Compound; Symmetry; Functional; Remark; Result
monoclinic calcium aluminum tantalum oxide Ca2AlTaO6; No. 14; r2SCAN; -; total spin moment per formula unit 0.00 μB
CaMnN3; Cmcm; r2SCAN; -; net magnetic moment per f.u. 0.00 μB
rhombohedral O6Pd3Te; No. 148; r2SCAN; -; total magnetic moment per formula unit 0.00 μB
trigonal Ca10O26P6; No. 147; HSE06; -; magnetic moment 0.00 μB/formula unit
rhombohedral Ba3Ge2La2Se4; No. 166; PBEsol; -; magnetic moment 0.00 μB per formula unit
CuCo2O4; I41/amd; r2SCAN; -; total spin moment per formula unit 0.00 μB
CoAu2In; Pmmm; LDA; -; magnetic moment 0.14 μB per formula unit
tetragonal manganese gold sulfide MnAu3S4; No. 121; HSE06; another spin order may be lower; total spin moment 3.10 μB/formula unit
cubic intermetallic Sr2Pt; No. 225; r2SCAN; -; net magnetic moment 0.00 μB/formula unit
orthorhombic Ag2AlCo2GaO6; No. 25; PBE; not the ground state; net magnetic moment per f.u. 6.10 μB
trigonal intermetallic Co2Ag3Cu; No. 156; r2SCAN; another spin order may be lower; total magnetic moment per formula unit 3.80 μB
LiTaMoO6; R3; r2SCAN; -; magnetic moment 0.00 μB per formula unit
monoclinic rubidium cadmium tin phosphide Rb2Cd3SnP4; No. 8; HSE06+D3; -; magnetic moment per formula unit 0.00 μB
hexagonal intermetallic UPdIn; No. 189; r2SCAN; -; total magnetic moment 0.00 μB per formula unit
monoclinic Al3B2LiO10Si; No. 7; r2SCAN; -; total spin moment 0.00 μB per formula unit
CdI2-type FeI2; -; r²SCAN+rVV10; -; total magnetic moment 0.00 μB/formula unit